DFT results

Formula & Symmetry & System & Theory & Remark & Substitutional energy [eV] \\
\hline
B2 CoAl & Pm-3m & Pb substituting for Al, 1 in 16 & PET-MAD-S 1.6 (machine-learned potential) & - & 3.9 \\
Al$_2$SiO$_5$ & Pnnm, #58 & Hg$_\text{Al}$ center (5-fold site), 1/8 substitution & r2SCAN+rVV10 & - & 10.0 \\
In$_7$N$_3$P$_3$As & Cm, #8 & Zn$_\text{In}$ center (site 3 of 7), 1/14 substitution & r2SCAN meta-GGA & - & 0.4 \\
CsSiP$_2$O$_7$F & P2$_1$, #4 & Sn$_\text{P}$ center (site 2 of 2), 1/8 substitution & DFT (PBEsol) & - & 6.4 \\
hexagonal beta-CuCNS & - & Al$_\text{Cu}$ center, 1/18 substitution & PET-OMat-S (machine-learned potential) & - & -0.1 \\
MgTaNi2 & P4/mmm & Zr substituting for Ta, 1 in 8 & DFT (PBEsol) & - & -0.3 \\
Mg-Sc-Pt compound MgScPt & P31m, #157 & In$_\text{Mg}$ center, 1/9 substitution & r2SCAN+SOC & doubtful: it includes the strain energy of another functional's geometry & -0.2 \\
Ba$_3$LaTe$_4$ (barium lanthanum telluride) & Cmmm, #65 & Ca$_\text{Ba}$ center (site 1 of 2), 1/12 substitution & r2SCAN+D3(BJ)-ATM+SOC & doubtful: it includes the strain energy of another functional's geometry & 1.0 \\